Simulation summary

Within r²SCAN, the 193Ir Mössbauer effect in U2IrC2 [I4/mmm, No. 139] is found to have an isomer shift against Ir metal (Ir) of 1.50 mm/s. Within r²SCAN, a neutral Cu vacancy in CuAu3 [Pm-3m] (Cu-rich) is found to have a defect formation energy of 0.30 eV. La2NiPt3Si4 [P-4m2, No. 115] was studied in r²SCAN, where its unscreened plasma energy of free electrons equals 4.31 eV, its least unscreened plasma energy over polarisations equals 2.41 eV, its lowest plasmon equals 15.86 eV, its sunlight absorbed by an opaque piece equals 44 %, its daylight through a 10 nm film equals 36 % and its width of hyperbolic range equals 0.00 eV. Y2Pd3PtSi4 [P-4m2, No. 115] was studied in r²SCAN, where its mean Bader charge (Y) equals 1.78 e, its mean Bader charge (Pd) equals -1.24 e, its mean Bader charge (Pt) equals -1.49 e and its mean Bader charge (Si) equals 0.41 e. Within r²SCAN, Ta6Fe5Rh [Immm, No. 71] is found to have a calculated band gap of 0.00 eV. Within r²SCAN, the (110) surface of Ca3CuIrO6 [C2/c] (ending in O over Ca, from the bulk band edges) is found to have a surface electron affinity of 3.58 eV. Heusler Cu2TiIn was studied in r²SCAN, where its plasma frequency equals 4.53 eV, its rms Fermi velocity equals 5.14 ×10⁵ m/s and its resistivity times mean free path equals 12.4 ×10⁻¹⁶ Ω m². NpHfN2Te [P2_1/m, No. 11] was studied in HSE06, where its calculated band gap equals 1.51 eV. K3V5O14 [P31m] was studied in r2SCAN shifted to the HSE06 gap, where its onset of direct absorption at 1 per μm equals 3.61 eV, its calculated onset above band gap equals 0.08 eV, its onset of direct absorption at 10 per μm equals 3.73 eV, its direct absorption at 589 nm equals 0.00 per μm and its efficiency of an ideal solar cell 0.5 μm thick by direct absorption equals 0.8 %. Within r²SCAN, Sr3(BO3)P [P63/mmc] (at 600 K) is found to have a frequency below which heat is carried (50%) of 52 cm-1 and a frequency below which heat is carried (90%) of 174 cm-1. Within r²SCAN, Ta3MnFe8(01-12) [R3m, No. 160] is found to have a surface energy of 2.80 J/m2. Within SevenNet-0 (machine-learned potential), Nb8AsP7 [Cmm2, No. 35] (at 3 GPa) is found to have a lowest optical phonon at the zone centre (negative if imaginary) of 69.82 cm⁻¹. Within r2SCAN+rVV10, Sr3LaBi4Cu2O12 [P1, No. 1] is found to have a bulk modulus of 62 GPa. Fe2As2O7·2H2O [P21/c] was studied in r2SCAN+U, where its energy above hull equals 13 meV/atom and its density equals 3.73 g/cm³. Within r2SCAN with spin–orbit coupling, electrons in BaB4O7 [Pnma] is found to have a Seebeck coefficient at 600 K (doping 1e+18 per cm³) of -703 μV/K, a Seebeck coefficient at 600 K (doping 1e+19 per cm³) of -505 μV/K, a Seebeck coefficient at 600 K (doping 1e+20 per cm³) of -308 μV/K and a Seebeck coefficient at 600 K (doping 1e+21 per cm³) of -120 μV/K. In experiments on Y3Fe5O12 (Ia-3d), the band gap is 3.0 eV. Y3Fe5O12 garnet was studied in HSE06, where its calculated least direct gap equals 3.33 eV.